Calculated properties

According to r2SCAN with spin–orbit coupling, Fr₂MnF₅ [No. 123] has a Mn orbital moment for magnetization along the c axis of -0.027 μ_B and an orbital moment per Mn atom (M ∥ a) of -0.004 μ_B.

According to r2SCAN with spin–orbit coupling, KTlRhF₆ [No. 149] has a Rh orbital moment for magnetization along the c axis of 0.051 μ_B, a F orbital moment for magnetization along the c axis of 0.004 μ_B, a μ_orb of Rh (spins ∥ [1 1̄ 0]) of 0.051 μ_B and a μ_orb of F (spins ∥ [1 1̄ 0]) of 0.004 μ_B.